Calculated properties

| compound | symmetry | theory | unit cell volume (8 atoms) [Å³] |
|---|---|---|---|
| Al$_3$GaN$_4$ | P3m1, No. 156 | GGA-PBEsol | 85.52 |